Simulation summary

Compound; Theory; Remark; Valence offset (film less substrate) [eV]; Conduction offset (film less substrate) [eV]
C2/c yttrium niobate (010)/P2/c lutetium tantalate (010) junction; r2SCAN+rVV10 with HSE06 band edges; -; 0.124; -0.400
Fd-3m silicon(111)/R-3c sodium nitrate (0001) junction; r2SCAN+rVV10 with HSE06 band edges; -; 3.34; -0.68
P-4m2 InGaSb2(112) [zincblende (110)]/I-42d silver indium telluride (110) junction, coincidence cell 2; r2SCAN+rVV10 with HSE06 band edges; not checked against measurements; 0.52; -0.16
P2_12_12_1 silver metagermanate (001)/R-3c magnesium carbonate (10-14) junction; r2SCAN+rVV10 with HSE06 band edges; -; 1.99; -3.92